Crystal & Space group & Method & Result \\
\hline
TlCuBe$_2$Te$_4$ (thallium copper beryllium telluride) & I-4 & a learned potential, harmonic, on a structure that the potential relaxed and DFT didn't & upper-to-lower edge frequency ratio of the lowest phonon band gap (machine-learning potential, 1 if no gap) 2.38; vibrational zero-point energy calculated with a machine learning force field 36.2 meV/atom; vibrational entropy at 298 K from a machine-learning potential 284.8 J/(mol K) \\
diselenium dichloride (Se2Cl2) & Pcca & PET-MAD, harmonic (on a structure that the potential relaxed and DFT didn't) & upper-to-lower edge frequency ratio of the lowest phonon band gap (machine-learning potential, 1 if no gap) 1.2; vibrational zero-point energy calculated with a machine learning force field 24.7 meV/atom; vibrational entropy at 298 K from a machine-learning potential 186.8 J/(mol K); MLIP harmonic C$_V$(298 K) 94.4 J/(mol K) \\